Simulation summary

According to DFT-PBE, CsCr2NS2 (space group Pmm2) has a unit cell volume (6 atoms) of 115.4 Å³.

According to DFT-r2SCAN, SrB2Se4 (space group P2_1/c) has a unit-cell volume (28 atoms) of 626.4 Å³.

According to DFT-PBE, InScN2 (space group C2/m) has a cell volume (16 atoms) of 198.9 Å³.

According to DFT-PBEsol, TiRu3P2 (space group Pmc2_1) has a unit cell volume (12 atoms) of 157.9 Å³.

At the DFT-r2SCAN level, In6AsPS4 (space group C2/m) shows a unit cell volume of 527.4 Å³ and a number of formula units Z of 2.

At the r2SCAN+D3(BJ) level, In3Ga2As5 (space group C2) shows a conventional cell volume of 513.1 Å³, a number of atoms in the cell of 20 and a volume per atom of 25.66 Å³.

At the DFT-PBEsol level, Co2Cu7Sn3 (space group P3m1) shows a volume of the conventional unit cell (12 atoms) of 160.8 Å³.

At the DFT-r2SCAN level, BaScGe (space group P4/nmm) shows a volume of the unit cell (6 atoms) of 178.2 Å³.

According to DFT-r2SCAN, Ba2CaSi2O5Br4 (space group P42_12) has a cell volume (Z = 4) of 1386 Å³.

According to DFT-r2SCAN, Ti4GeB4N (space group P-6m2) has a volume of the unit cell of 205.0 Å³ and a number of atoms in the cell of 20.

According to MACE-MPA-0 (machine-learned potential), Cu3Se2Cl2 (space group I2_13) has a conventional cell volume of 656.1 Å³ and a number of atoms in the cell of 28.

According to SevenNet-0 (machine-learned potential), Na2ZnSnO4 (space group C2/m) has a unit-cell volume (Z = 2) of 191.0 Å³.